| formula | space group | case | observed | theory | remark | result |
|---|---|---|---|---|---|---|
| Ni4Sn | Imma | (013) surface | - | r2SCAN | - | work function 4.46 eV |
| Sc2O2ClBr | Pmm2, No. 25 | - | - | rVV10 | - | lowest optical phonon at the zone centre (negative if imaginary) 55.60 cm⁻¹ |
| CO2 | P4_2/mnm, No. 136 | at 8 GPa | CO2 (solid, Pa-3) at ambient pressure: refractive index = 1.41 (at 589 nm) | rev-vdW-DF2 | - | onset of strong absorption (10 per μm) 7.230 eV; reflectance at 589 nm 7.773 %; refractive index at 589 nm 1.773; extinction coefficient at 589 nm 0.000; refractive index at 193 nm 2.243; extinction coefficient at 193 nm 0.000 |
| BaSrIn4 | P-6m2 | - | - | r2SCAN | - | reflectance (450 nm) 60 %; reflectance (550 nm) 65 %; reflectance (633 nm) 69 %; reflectance (650 nm) 70 % |
| BaGdCl5 | C2/c | - | - | r2SCAN+rVV10 | without LO-TO splitting | top optical phonon 267 cm-1 |
| NbRhAl | P63/mmc | - | - | r2SCAN | - | volume 15.2 Å³/atom |
| orthorhombic GeS | Pnma | - | band gap = 1.6 eV | r2SCAN+rVV10 | - | computed band gap 1.27 eV |
| Na2CuAg3Cl6 | C2, No. 5 | - | - | PBEsol | - | shortest distance from Na to its first shell of neighbours 2.659 Å; longest distance from Na to its first shell of neighbours 2.679 Å |
| NaVWO6 | Cm, No. 8 | - | - | r2SCAN | - | hole mass (at 11° from a) 3.1 m_e; hole mass (at 11° from the normal to the ab plane) 12 m_e; hole mass (along b) 12 m_e |
| YCu6O8Cl | Fm-3m, No. 225 | - | - | r2SCAN | - | bulk modulus 157 GPa |
| YCo4In | F-43m, No. 216 | - | - | r2SCAN | - | energy of formation -0.10 eV/atom |
| chalcopyrite BeSiN2 | - | - | - | r2SCAN | - | mean longitudinal polar phonon 128 meV |
| Sn2Te5 | C2/m | (20-1) surface, ending in Te over Te and Sn | - | r2SCAN+rVV10 | - | surface energy 0.32 J/m2 |
| Y7Pt3 | P6_3mc, No. 186 | - | - | r2SCAN | - | log moment slope with log volume 0.06; hydrostatic bulk modulus 62.2 GPa |
| Mg2In | I4/mmm, No. 139 | - | - | optB88-vdW | - | volume 24.2 Å³/atom |
| hexagonal PtSb(10-10) on a hexagonal WS2(0001) substrate | - | - | - | r2SCAN+rVV10 with HSE06 band edges | this method failed a lab check: a barrier's change between two metals on one substrate | electron barrier 0.73 eV; hole barrier 0.77 eV |